First-principles data

orthorhombic La2Ag4Al5 (Fmmm) was studied in r²SCAN, where its permittivity at 633 nm (ε1) equals -2.0 and its permittivity at 633 nm (ε2) equals 25.

monoclinic Y2Ag3SnSe6 (C2/m) was studied in r²SCAN, where its permittivity at 633 nm (ε1) equals 9.8 and its permittivity at 633 nm (ε2) equals 2.9.

Within r²SCAN, Ca2Pd2GaAl (Ibam) is found to have a permittivity at 633 nm (ε1) of -7.0 and a permittivity at 633 nm (ε2) of 16.

Within r2SCAN+rVV10, rhombohedral AuSn2Sb (R3m) is found to have a permittivity at 633 nm (ε1) of -23 and a permittivity at 633 nm (ε2) of 25.

orthorhombic Rh5Al2Si (Pbam) was studied in r²SCAN, where its permittivity at 633 nm (ε1) equals 2.4 and its permittivity at 633 nm (ε2) equals 28.

Within r²SCAN, trigonal Ni2AuSe3 (P-3m1) is found to have a permittivity at 633 nm (ε1) of -2.9 and a permittivity at 633 nm (ε2) of 25.

Within r²SCAN, tetragonal YSc5Zn4 (P4/mmm) is found to have a permittivity at 633 nm (ε1) of -0.54 and a permittivity at 633 nm (ε2) of 15.

Within r²SCAN, orthorhombic ScCu3 (Pmmn) is found to have a permittivity at 633 nm (ε1) of -1.6 and a permittivity at 633 nm (ε2) of 13.

Within r²SCAN, Ru2VGa (Fm-3m) is found to have a permittivity at 633 nm (ε1) of 40 and a permittivity at 633 nm (ε2) of 49.

cubic Ag3As (trisilver arsenide) (Pm-3m) was studied in r²SCAN, where its permittivity at 633 nm (ε1) equals -4.5 and its permittivity at 633 nm (ε2) equals 15.

cubic SrRh4Sb12 (Im-3) was studied in r²SCAN, where its permittivity at 633 nm (ε1) equals 17 and its permittivity at 633 nm (ε2) equals 26.

MnFe7 (Im-3m) was studied in r²SCAN, where its permittivity at 633 nm (ε1) equals -0.09 and its permittivity at 633 nm (ε2) equals 15.

tetragonal CuTe (cupric telluride) (P4/nmm) was studied in r2SCAN+rVV10, where its permittivity at 633 nm (ε1) equals -6.8 and its permittivity at 633 nm (ε2) equals 4.5.

Within r²SCAN, cubic Ti6Rh7Ga16 (Fm-3m) is found to have a permittivity at 633 nm (ε1) of -4.8 and a permittivity at 633 nm (ε2) of 25.

tetragonal Nb14ZnSn (P4/mmm) was studied in r²SCAN, where its permittivity at 633 nm (ε1) equals -8.4 and its permittivity at 633 nm (ε2) equals 27.

orthorhombic Ca2Al (Pnma) was studied in r²SCAN, where its permittivity at 633 nm (ε1) equals -5.3 and its permittivity at 633 nm (ε2) equals 13.

Within r²SCAN, Ag2GaAl (C2/c) is found to have a permittivity at 633 nm (ε1) of -21 and a permittivity at 633 nm (ε2) of 28.

Within r²SCAN, tetragonal MnFe3 (I4/mmm) is found to have a permittivity at 633 nm (ε1) of -9.6 and a permittivity at 633 nm (ε2) of 30.

monoclinic LiEu2IrO6 (P21/c) was studied in r²SCAN, where its permittivity at 633 nm (ε1) equals 5.9 and its permittivity at 633 nm (ε2) equals 1.7.

Within r²SCAN, monoclinic Sr2Rh2As2N (C2/m) is found to have a permittivity at 633 nm (ε1) of -1.5 and a permittivity at 633 nm (ε2) of 9.6.

orthorhombic ScHfC (Pmmn) was studied in r²SCAN, where its permittivity at 633 nm (ε1) equals 0.04 and its permittivity at 633 nm (ε2) equals 11.

Within r²SCAN, tetragonal MgNi2Ga2 (P4/mbm) is found to have a permittivity at 633 nm (ε1) of -6.3 and a permittivity at 633 nm (ε2) of 24.

Within r²SCAN, tetragonal Y2Ir3CuP4 (P-4m2) is found to have a permittivity at 633 nm (ε1) of 0.77 and a permittivity at 633 nm (ε2) of 10.

Within r²SCAN, Y2Ge (Cmcm) is found to have a permittivity at 633 nm (ε1) of 8.5 and a permittivity at 633 nm (ε2) of 17.

Within r²SCAN, orthorhombic La4InN (Cmcm) is found to have a permittivity at 633 nm (ε1) of -4.3 and a permittivity at 633 nm (ε2) of 19.

Within r²SCAN, orthorhombic Ni5Ga6 (Immm) is found to have a permittivity at 633 nm (ε1) of -0.52 and a permittivity at 633 nm (ε2) of 13.

orthorhombic Sc3Mo (Pnma) was studied in r²SCAN, where its permittivity at 633 nm (ε1) equals -0.52 and its permittivity at 633 nm (ε2) equals 29.

tetragonal Mn3Si4 (I4/mmm) was studied in r²SCAN, where its permittivity at 633 nm (ε1) equals 19 and its permittivity at 633 nm (ε2) equals 16.

Within r²SCAN, monoclinic SrPt2Al3 (C2/m) is found to have a permittivity at 633 nm (ε1) of -11 and a permittivity at 633 nm (ε2) of 11.

Within r²SCAN, tetragonal TiTaRhPt (I-4m2) is found to have a permittivity at 633 nm (ε1) of 2.3 and a permittivity at 633 nm (ε2) of 19.

tetragonal Ru3AlGe2 (P4/mmm) was studied in r²SCAN, where its permittivity at 633 nm (ε1) equals 9.9 and its permittivity at 633 nm (ε2) equals 9.6.

orthorhombic La2Ag3Zn2 (Cmcm) was studied in r²SCAN, where its permittivity at 633 nm (ε1) equals -8.0 and its permittivity at 633 nm (ε2) equals 14.